First-principles data

Compound  Space group  Method  Lightness in the CIE L*a*b* color space  a*  Colour coordinate b*  C* value in CIELAB color space
Au2Pd5Ti  I4/mmm, #139  r2SCAN  86  1  2  3